Simulation summary

We ran r²SCAN + SOC on free carriers (electrons) in hexagonal BN and found that its absolute Seebeck coefficient S(T = 600 K) at doping level N = 1e+18 cm⁻³ is -692 μV K⁻¹, its absolute Seebeck coefficient S(T = 600 K) at doping level N = 1e+19 cm⁻³ is -494 μV K⁻¹, its absolute Seebeck coefficient S(T = 600 K) at doping level N = 1e+20 cm⁻³ is -298 μV K⁻¹ and its absolute Seebeck coefficient S(T = 600 K) at doping level N = 1e+21 cm⁻³ is -123 μV K⁻¹.